Calculated properties

- Al4CaO8Sr [No. 44]: DFT (r2SCAN) (remark: without LO-TO splitting) highest zone-center phonon 916 cm-1
- Hg3MgSeTe3 [Pmm2]: PET-MAD-S 1.6+D3(BJ) (machine-learned potential) lowest optical phonon at the zone centre (negative if imaginary) 19.57 cm⁻¹
- amorphous Si33.33O66.67, C_O defect, averaged over sites: hybrid DFT (HSE06) (remark: this method missed its lab check; a learned potential made the glass; HSE06 spreads holes too much in silica) vertical level above valence band (charge 0 to -1) 6.45 eV, vertical level below conduction band (charge 0 to -1) 1.04 eV, vertical level above valence band (charge -1 to 0) 3.20 eV, vertical level below conduction band (charge -1 to 0) 4.30 eV, vertical level above valence band (charge -2 to -1) 5.35 eV, vertical level below conduction band (charge -2 to -1) 2.14 eV
- CCrN2V2 [No. 139], constrained to the CrNb2CN2 lattice: PBEsol+DMFT largest lasting moment of a d shell in the paramagnet 1.720 μB, largest instantaneous moment of a d shell 2.445 μB
- Cd3Mg3SSe5 [P3m1]: DFT (PBEsol) volume 27 Å³/atom
- Co4CuSc5 (1 1 0) surface [No. 123], t_film = 6.5 Å: HISS work function 3.6 eV
- NbO2I [Pnma]: r2SCAN+rVV10 formation energy -2.2 eV/atom
- Mo2S2Se4Ti [No. 156], electrons in the conduction band: r2SCAN with spin–orbit coupling (remark: The undoped crystal's own electrons and holes change the coefficient by 10 μV/K or more up to 10²¹ per cm³ at 300 K, up to 10²¹ at 600 K and up to 10²¹ at 900 K, and the second set's often at heavier doping and lower temperature too. Those values, of which some even have their sign reversed, hang on the overlap, and on giving electrons and holes the same relaxation time. r2SCAN can close a real gap. HSE06 gives these bands a gap of 0.05 eV) Seebeck coefficient at 600 K (doping 1e+21 per cm³) -62 μV/K
- CaCdZn2Se4 [I-4]: hybrid DFT (HSE06) calculated least direct gap 2.40 eV
- amorphous 47Al2O3–27La2O3–26.1SiO2 (mol%): r2SCAN+rVV10 (remark: a learned potential made the glass) harmonic heat capacity (500 K) 0.629 J/(g K), harmonic heat capacity (600 K) 0.658 J/(g K)
- CdF8HfLi2 [No. 82]: DFT (r2SCAN) nearest neighbours (Li–F) 1.87 Å, nearest neighbours (Hf–F) 2.07 Å, nearest neighbours (Cd–F) 2.27 Å
- Ba2Ca2Sb2O [I4/mmm]: r2SCAN+rVV10 electron effective mass 0.21 m_e